Computed values

tetragonal Sr2GeO4 (I4/mmm) / r2SCAN / cell volume: 181.6 Å³ / number of formula units Z: 2
trigonal CaCd5P4 (P-3m1) / LDA / cell volume (10 atoms): 204.7 Å³
tetragonal AgCuAl2S4 (I-42m) / LDA / cell volume: 301.1 Å³ / number of atoms in the cell: 16
cubic YCu2Sn (Fm-3m) / PET-MAD-S 1.6 (machine-learned potential) / cell volume: 287.9 Å³ / number of formula units Z: 4